Calculated properties

* Al5Ni4Ta in No. 123, (001) plane strained biaxially by +1.5%, remaining dimensions unchanged: PBEsol D(E) averaged from about 0.2 eV below to about 0.2 eV above E_F 0.413 states/eV per atom, energy relative to the unstrained structure 6.115 meV atom⁻¹, direction-averaged in-plane stress σ_ip (positive for tension) 5.309 GPa
* Ge2Ni in No. 12: PBEsol D(E) averaged from about 0.2 eV below to about 0.2 eV above E_F 0.337 states/eV per atom
* Sr2PtAgN in P4/mmm: r²SCAN+SOC D(E) averaged from about 0.2 eV below to about 0.2 eV above E_F 0.358 states/eV per atom
* RhSn2 in No. 140: TM D(E) averaged from about 0.2 eV below to about 0.2 eV above E_F 0.389 states/eV per atom
* Hf4MoWPb2 in P4/mmm, +1% biaxial strain in the (100) plane: r²SCAN D(E) averaged from about 0.2 eV below to about 0.2 eV above E_F 0.450 states/eV per atom, direction-averaged in-plane stress σ_ip (positive for tension) 1.552 GPa
* Zr3O in P6322, at 5 GPa: r²SCAN D(E) averaged from about 0.2 eV below to about 0.2 eV above E_F 0.596 states/eV per atom
* Al4C2SeSn in No. 187: r²SCAN D(E) averaged from about 0.2 eV below to about 0.2 eV above E_F 0.121 states/eV per atom
* NiPdPt2Si4 in No. 6: r²SCAN D(E) averaged from about 0.2 eV below to about 0.2 eV above E_F 0.257 states/eV per atom
* AlCu4Sn in No. 216: MN15-L (remark: doubtful) D(E) averaged from about 0.2 eV below to about 0.2 eV above E_F 0.274 states/eV per atom
* FeRu2V3 in No. 123, external pressure of 12 GPa: PBEsol D(E) averaged from about 0.2 eV below to about 0.2 eV above E_F 1.265 states/eV per atom, spin polarization P close to the Fermi level 21.46 %, maximum spin magnetic moment on a single atom 1.155 μB
* AlAu in No. 62: vdW-DF-C09 (remark: doubtful: it relaxed to a cell whose proportions differ from the given one's by over 8%) D(E) averaged from about 0.2 eV below to about 0.2 eV above E_F 0.244 states/eV per atom
* MoTa4 in No. 87: BLYP D(E) averaged from about 0.2 eV below to about 0.2 eV above E_F 1.092 states/eV per atom
* In3S2Te2 in No. 12: PBEsol D(E) averaged from about 0.2 eV below to about 0.2 eV above E_F 0.245 states/eV per atom
* Mn2S6Ti in No. 12, external pressure of 2 GPa: LDA D(E) averaged from about 0.2 eV below to about 0.2 eV above E_F 0.417 states/eV per atom, spin polarization P close to the Fermi level -23.73 %, maximum spin magnetic moment on a single atom 2.548 μB
* FeScSi in No. 139: HSE06 D(E) averaged from about 0.2 eV below to about 0.2 eV above E_F 0.225 states/eV per atom
* Ni7Zn in Fm-3m: optB88-vdW D(E) averaged from about 0.2 eV below to about 0.2 eV above E_F 1.298 states/eV per atom, spin polarization P close to the Fermi level -64.36 %, maximum spin magnetic moment on a single atom 0.448 μB
* BiCu4Pd in No. 216: SCAN D(E) averaged from about 0.2 eV below to about 0.2 eV above E_F 0.381 states/eV per atom
* AuInScZn(110) surface in No. 216, 9.4 Å thick film: optB88-vdW D(E) averaged from about 0.2 eV below to about 0.2 eV above E_F 0.521 states/eV per atom
* CsCuAs in C2/m, -1.5% biaxial strain in the (100) plane: r²SCAN D(E) averaged from about 0.2 eV below to about 0.2 eV above E_F 0.617 states/eV per atom
* Au3SF2 in Immm: rVV10 D(E) averaged from about 0.2 eV below to about 0.2 eV above E_F 0.268 states/eV per atom
* Cu4ZnPb in P-1: PBEsol D(E) averaged from about 0.2 eV below to about 0.2 eV above E_F 0.286 states/eV per atom
* Ir7Rh3(010) surface in No. 12, 3.8 Å thick film: LDA D(E) averaged from about 0.2 eV below to about 0.2 eV above E_F 2.024 states/eV per atom
* CsCl-type PuS: WC D(E) averaged from about 0.2 eV below to about 0.2 eV above E_F 1.766 states/eV per atom, mean Fermi speed 1.078 10⁵ m/s, spin polarization P close to the Fermi level 89.48 %, maximum spin magnetic moment on a single atom 5.291 μB
* Nb5VW4 in P4/mmm: PBEsol D(E) averaged from about 0.2 eV below to about 0.2 eV above E_F 0.840 states/eV per atom, VRH shear modulus G 67.74 GPa, E_Hill 185.3 GPa, single-crystal elastic constant C11 378.1 GPa, single-crystal elastic constant C12 153.4 GPa, single-crystal elastic constant C13 170.1 GPa